## Y$_3$ONS$_2$ [C2/m, monoclinic], Mn on the Y site, site 4i at 0.39 0 0.06, in the growth that favours it most
r²SCAN with HSE06 band edges results
formation energy in the +3 charge state with the Fermi level at the valence band maximum: 0.39 eV
formation energy in the +2 charge state with the Fermi level at the valence band maximum: 0.38 eV
formation energy in the 0 charge state with the Fermi level at the valence band maximum: 2.26 eV
formation energy in the -1 charge state with the Fermi level at the valence band maximum: 4.05 eV

## PtCaSiN [P4/nmm]
PET-OMAD-S (machine-learned potential) results
heat of formation: -1.1 eV atom⁻¹